r²SCAN with independent particles and HSE06's gap, at long wavelengths predicts that Li₈Sr₃Ca₃CuP₃N₁₂ (P2₁, No. 4) (gap: HSE06, wavelength: 589, thickness: 500) has a static refractive index in the independent-particle approximation of 2.12 and an IPA birefringence Δn(0) in the static limit of 0.076.
r²SCAN with independent particles and HSE06's gap, at long wavelengths predicts that Ca₉Hg₁₁O₂₀ (P1̄, No. 2) (gap: HSE06, wavelength: 589, thickness: 500) has a static refractive index in the independent-particle approximation of 1.81 and an IPA birefringence Δn(0) in the static limit of 0.135.